DFT results

GGA-PBEsol predicts that NaO3F in P213 has a unit-cell volume of 239.3 Å³ and a number of atoms in the cell of 20.

GGA-PBEsol predicts that monoclinic Ca3SrO12 in C2 has a unit-cell volume (32 atoms) of 400.5 Å³.

GGA-PBEsol predicts that Cs3CoBr5 in I4/mcm has a unit-cell volume (Z = 4) of 1351 Å³ and a volume per atom of 37.54 Å³.

r²SCAN gives tetragonal MoTi4B2HTe in P4/mbm a unit-cell volume of 233.1 Å³, a number of formula units Z of 2 and a volume per atom of 12.95 Å³.